Simulation summary

Formula; Space group; Theory; Result
V2NbTa2C5; Immm; DFT (PBE); "cell volume V 209.0 Å³; number of formula units Z 2; volume per atom 10.45 Å³"
NaHTe; P4/nmm; r2SCAN+D4; "cell volume V 155.5 Å³; number of atoms in the cell 6"
La₃Ga₅O₁₂; Ia-3d; hybrid DFT (HSE06); cell volume V (160 atoms) 2026 Å³
LaRu; P63/mmc; DFT (PBEsol); "cell volume V 98.30 Å³; number of formula units Z 2"
CdZnSi₂Sb₂P₂; C2; hybrid DFT (HSE06); "cell volume V 387.9 Å³; number of atoms in the cell 16"
Ga₃YN₄; Amm2; MACE-MPA-0 (machine-learned potential); "cell volume V 214.0 Å³; number of atoms in the cell 16"
GaAlI₂Cl₂; C2; r2SCAN+D4; "cell volume V 407.4 Å³; number of atoms in the cell 12; volume per atom 33.95 Å³"
Y₂BiSe; Fd-3m; DFT (r2SCAN); cell volume V (64 atoms) 1766 Å³
IrNi₂Ge₄; R-3m; hybrid DFT (HSE06); "cell volume V (hexagonal axes) 315.3 Å³; number of atoms in the cell 21; volume per atom 15.01 Å³"
Sn₃Si₂Ge₄C₃; Cm; hybrid DFT (HSE06); "cell volume V (Z = 2) 448.3 Å³; volume per atom 18.68 Å³"
ilmenite-type ZnSnO₃; -; DFT (PBEsol); "cell volume V (hexagonal axes) 341.2 Å³; number of atoms in the cell 30; volume per atom 11.37 Å³"
Pb₃HfSn₂O₉; P4/mmm; SevenNet-l3i5 (machine-learned potential); "cell volume V 212.1 Å³; number of atoms in the cell 15; volume per atom 14.14 Å³"
SnGeSeS; R3m; r2SCAN+rVV10; "cell volume V (hexagonal axes) 287.5 Å³; number of formula units Z 3; volume per atom 23.96 Å³"
Sc₂Te₂Se; Fdd2; r2SCAN+rVV10; cell volume V (Z = 16) 2223 Å³
HfPd₂Au; P4/mmm; DFT (r2SCAN); "cell volume V 67.80 Å³; number of atoms in the cell 4"
SnSiSSe₃; P3m1; optB88-vdW; "cell volume V 143.7 Å³; number of atoms in the cell 6"